First-principles data

* Al5SiP4 in R3m: r²SCAN bulk modulus 84 GPa